Calculated properties

[r2SCAN meta-GGA] largely disordered BeSc/a-Al2O3, with 2 interfacial O atoms per nm² (remark: a learned potential made the glass; this method failed its lab check): effective work function of the metal on the dielectric = 3.333 eV
[r2SCAN meta-GGA] Ru3Sc/a-ZrO2 (remark: a learned potential made the glass; this method failed a lab check: effective work function on HfO₂): effective work function of the metal on the dielectric = 3.875 eV